Computed values

Task: estimate the SevenNet-l3i5 (machine-learned potential) result for HfV5Cr2 in I4/mmm, No. 139.
Answer: GH 35.89 GPa, Hill-averaged Young's modulus 100.9 GPa, single-crystal elastic constant C11 249.7 GPa, single-crystal elastic constant C12 144.7 GPa, single-crystal elastic constant C13 141.5 GPa and single-crystal elastic constant C33 240.7 GPa

Q: What does MACE-MPA-0 (machine-learned potential) give for Ga3AuO6 in P-1?
A: The GH is 54.77 GPa, the Hill-averaged Young's modulus is 145.0 GPa, the Hill-averaged Poisson ratio is 0.324, the speed of sound (longitudinal, polycrystalline) is 5.374 km/s, the polycrystalline shear wave velocity is 2.743 km/s and the Debye temperature from elastic constants is 405.9 K.

Q: What does rVV10 give for Al2Se2S in Cm?
A: The GH is 21.31 GPa, the Hill-averaged Young's modulus is 54.30 GPa, the highest zone-center phonon frequency of the computed cell is 473.6 cm⁻¹, the mixing enthalpy with respect to P3m1 Al2Se3 and P3m1 Al2S3 is 6.228 meV atom⁻¹ and the Hill-averaged Poisson ratio is 0.274.

Q: What does PET-OMat-S (machine-learned potential) give for InAlO3 in R3m?
A: The GH is 86.55 GPa, the Hill-averaged Young's modulus is 224.1 GPa, the single-crystal elastic constant C11 is 285.5 GPa, the single-crystal elastic constant C12 is 140.1 GPa, the single-crystal elastic constant C13 is 120.8 GPa and the single-crystal elastic constant C33 is 301.5 GPa.

Q: What does PET-MAD-S 1.6 (machine-learned potential) give for MgCd2WN4 in I-42m?
A: The GH is 47.59 GPa, the Hill-averaged Young's modulus is 126.1 GPa, the single-crystal elastic constant C11 is 159.9 GPa, the single-crystal elastic constant C12 is 94.86 GPa, the single-crystal elastic constant C13 is 100.8 GPa and the single-crystal elastic constant C33 is 171.8 GPa.

Q: What does MACE-MPA-0 (machine-learned potential) give for Ag2GeCdCl6 in R3?
A: The GH is 8.03 GPa, the Hill-averaged Young's modulus is 22.45 GPa, the single-crystal elastic constant C11 is 52.23 GPa, the single-crystal elastic constant C12 is 34.75 GPa, the single-crystal elastic constant C13 is 29.36 GPa and the single-crystal elastic constant C33 is 43.08 GPa.

Q: What does PET-OMAD-S (machine-learned potential) give for Nb7Au in P4/mmm, No. 123?
A: The GH is 41.15 GPa, the Hill-averaged Young's modulus is 113.7 GPa, the single-crystal elastic constant C11 is 224.1 GPa, the single-crystal elastic constant C12 is 122.4 GPa, the single-crystal elastic constant C13 is 130.9 GPa and the single-crystal elastic constant C33 is 220.0 GPa.